First-principles data

Task: estimate the PBEsol result for AlGa2 (space group Fm-3m).
Answer: unit cell volume 231.6 Å³, number of formula units Z 4 and volume per atom 19.30 Å³

Task: estimate the r2SCAN+D3(BJ) result for CuNCO (space group Cmcm, no. 63) (remark: doubtful: two programs disagree under rVV10).
Answer: unit cell volume 201.8 Å³, number of formula units Z 4 and volume per atom 12.61 Å³